Computed values

When Co2O7V2 [C2/c, No. 15] is calculated with r²SCAN+U, the net magnetic moment is 0.00 μB per atom.
We ran r²SCAN+rVV10 on the NiO3Pt (11-20) surface [R-3, No. 148] (d_slab = 5.1 Å) (remark: not the ground state) and found that its net magnetic moment is 0.51 μB per atom.
When Fe6NiV5 [Immm, No. 71] is calculated with r2SCAN, the net magnetic moment is 0.56 μB per atom.
When the GdPdSb (10-10) surface [P6_3mc, No. 186] (d_slab = 11.8 Å) is calculated with PBEsol, the net magnetic moment is 2.34 μB per atom.
We ran r2SCAN on NaAuGe2Cl6 [Pa-3] and found that its net magnetic moment is 0.00 μB per atom.
When BiCrGeO6 [P42nm] is calculated with r²SCAN+U, the net magnetic moment is 0.00 μB per atom.
When MgO3Zr [R3c, No. 161] is calculated with PBE0, the net magnetic moment is 0.00 μB per atom.
When CoNa3O2 [P4_2/mnm, No. 136] is calculated with r2SCAN, the net magnetic moment is 0.00 μB per atom.
When In2ScY [Pmmm, No. 47] is calculated with r2SCAN, the net magnetic moment is 0.00 μB per atom.
We ran r2SCAN on Si3TiZr4 [I4/mcm, No. 140] (remark: the magnetic order is undecided) and found that its net magnetic moment is 0.31 μB per atom.
We ran r²SCAN+U on LaCuO3 [Cmme] and found that its net magnetic moment is 0.00 μB per atom.
When Ba3O9WY2 [Immm, No. 71] is calculated with r2SCAN, the net magnetic moment is 0.00 μB per atom.
We ran HSE06 on rutile MoO2 (-1.5% (110) biaxial strain) and found that its net magnetic moment is 0.67 μB per atom.
When BOs2 [P6_3/mmc, No. 194] is calculated with r2SCAN, the net magnetic moment is 0.00 μB per atom.
We ran r²SCAN+rVV10 on C10H16CaCuO10 [P-1] and found that its net magnetic moment is 0.03 μB per atom.
We ran r2SCAN on IrNi5 [P-62m, No. 189] (at p = 16 GPa) and found that its net magnetic moment is 0.75 μB per atom.